DFT results

With SevenNet-0 (machine-learned potential), we obtain for Na2Ca2SbBi (P4mm) an atomic volume of 35.3 Å^3/atom. Calculations on NaLiBrCl (P63mc) with r²SCAN+rVV10 yield an absolute value of the nuclear quadrupole coupling constant of lithium of 0.103 MHz, a highest nuclear quadrupole resonance frequency of lithium of 0.051 MHz, a Vzz at the Br nucleus of -4.36 ×10²¹ V/m², an asymmetry parameter of the electric field gradient at Br of 0.00, an absolute value of the nuclear quadrupole coupling constant of bromine of 32.5 MHz and a highest nuclear quadrupole resonance frequency of bromine of 16.3 MHz. With r²SCAN with HSE06 band edges, we obtain for F on O's site in PrInO3 (Pnma) (site 4c at 0.45 0.25 0.62, in the growth that favours it most) a ΔEf(q = +1) with the Fermi energy at the VBM of -2.11 eV, a ΔEf(q = 0) with the Fermi energy at the VBM of 2.08 eV and a ΔEf(q = -1) with the Fermi energy at the VBM of 6.62 eV. Calculations on CoNiGe2 (Pmc21) with r2SCAN yield a plasma frequency of 2.64 eV, an RMS Fermi velocity of 3.95 ×10⁵ m/s, a resistivity–mean free path product (ρλ) of 31.7 ×10⁻¹⁶ Ω m², a smallest intraband plasma frequency of 1.95 eV, a maximum plasma frequency of 3.57 eV and a resistivity scaling figure of merit ρλ for the best axis of 18.7 ×10⁻¹⁶ Ω m².